I2 K6 O1 [Fm-3m, cubic] / r2SCAN+rVV10 / cell volume: 1404 Å³ / number of atoms in the cell: 36
Al1 Ga3 O6 [Cm, monoclinic] / r2SCANh / unit-cell volume: 201.6 Å³ / number of formula units Z: 2
Ir1 Ru5 [P-6m2, hexagonal] / PET-OMat-S (machine-learned potential) / unit-cell volume: 83.34 Å³ / number of formula units Z: 1
Ag1 Nb1 Pd1 [I4mm, tetragonal] / rMS-RPBEl / unit cell volume (6 atoms): 98.70 Å³ / volume per atom: 16.45 Å³
Bi1 Te1 [R-3m, rhombohedral] / r²SCAN / cell volume V (hexagonal axes): 1079 Å³ / number of formula units Z: 15 / volume per atom: 35.96 Å³
As1 Co1 Mn1 [F-43m, cubic] / r²SCAN / unit cell volume (Z = 4): 170.0 Å³ / volume per atom: 14.17 Å³
NbI3Br [C2] / r2SCAN+rVV10 / volume of the conventional unit cell (20 atoms): 695.2 Å³
LiScS2 [P-6m2] / GGA-PBEsol / unit cell volume: 81.81 Å³ / number of atoms in the cell: 4